DFT results

[DFT-r2SCAN] baddeleyite TiO2, -1.5% biaxial strain in the (001) plane: computed minimum direct band gap = 2.841 eV [experiment: unstrained TiO2 (anatase, I41/amd): smallest direct gap = 3.5 eV]